DFT results

When TaNbMo$_4$ (Cmmm) is calculated with DFT-r2SCAN, the energy above hull (E$_{hull}$) is 0.0 meV atom⁻¹, the cohesion energy is 6.30 eV atom⁻¹, the D(E$_F$) is 0.41 per eV per atom, the bare linear specific-heat coefficient γ$_b$ is 5.88 mJ/(mol K²), the ρ is 11.14 g/cm3 and the formation energy with SOC is -0.151 eV atom⁻¹.
In experiments on Cr3Ge (Pm-3n), the density is 7.68 g/cm³ (cubic, theoretical). We ran DFT-r2SCAN on A15 Cr$_3$Ge and found that its energy above hull (E$_{hull}$) is 37 meV atom⁻¹, its cohesion energy is 3.56 eV atom⁻¹, its D(E$_F$) is 0.61 per eV per atom, its bare linear specific-heat coefficient γ$_b$ is 5.76 mJ/(mol K²) and its ρ is 7.43 g/cm3.
When Pd$_{14}$Te (P-1) is calculated with DFT-r2SCAN, the energy above hull (E$_{hull}$) is 15 meV atom⁻¹, the cohesion energy is 4.05 eV atom⁻¹, the D(E$_F$) is 1.15 per eV per atom, the bare linear specific-heat coefficient γ$_b$ is 40.8 mJ/(mol K²), the ρ is 11.62 g/cm3 and the formation energy with SOC is -0.066 eV atom⁻¹.
When BaCa$_3$Zn$_3$ (R-3m) is calculated with DFT-r2SCAN, the energy above hull (E$_{hull}$) is 81 meV atom⁻¹, the cohesion energy is 1.95 eV atom⁻¹, the D(E$_F$) is 0.55 per eV per atom, the bare linear specific-heat coefficient γ$_b$ is 9.10 mJ/(mol K²) and the ρ is 3.46 g/cm3.
We ran DFT-r2SCAN on YZr$_2$Ni (P4mm) and found that its energy above hull (E$_{hull}$) is 94 meV atom⁻¹, its cohesion energy is 5.17 eV atom⁻¹, its D(E$_F$) is 0.72 per eV per atom, its bare linear specific-heat coefficient γ$_b$ is 6.76 mJ/(mol K²) and its ρ is 6.29 g/cm3.
When Y$_4$W$_2$Si$_3$C$_3$ (C2/c) is calculated with DFT-r2SCAN, the energy above hull (E$_{hull}$) is 66 meV atom⁻¹, the cohesion energy is 6.32 eV atom⁻¹, the D(E$_F$) is 0.37 per eV per atom, the bare linear specific-heat coefficient γ$_b$ is 10.4 mJ/(mol K²), the ρ is 6.99 g/cm3 and the formation energy with SOC is -0.535 eV atom⁻¹.
When MoRh$_4$Pt$_3$ (I4/mmm) is calculated with DFT-r2SCAN, the energy above hull (E$_{hull}$) is 28 meV atom⁻¹, the cohesion energy is 5.74 eV atom⁻¹, the D(E$_F$) is 0.89 per eV per atom, the bare linear specific-heat coefficient γ$_b$ is 16.80 mJ/(mol K²), the ρ is 15.66 g/cm3 and the formation energy with SOC is -0.188 eV atom⁻¹.
We ran DFT-r2SCAN on Chevrel-phase YMo$_6$Se$_8$ and found that its energy above hull (E$_{hull}$) is 13 meV atom⁻¹, its cohesion energy is 4.71 eV atom⁻¹, its D(E$_F$) is 0.50 per eV per atom, its bare linear specific-heat coefficient γ$_b$ is 17.8 mJ/(mol K²) and its ρ is 6.97 g/cm3.